CaCo4Sn2Ge4 (I-42m) by r²SCAN => Im ε<sub>inter</sub> at ħω = 0.5 eV 20, Im ε<sub>inter</sub> at ħω = 0.75 eV 9.8, Im ε<sub>inter</sub> at ħω = 1 eV 9.5, Im ε<sub>inter</sub> at ħω = 1.25 eV 11, Im ε<sub>inter</sub> at ħω = 1.5 eV 18, Im ε<sub>inter</sub> at ħω = 2 eV 26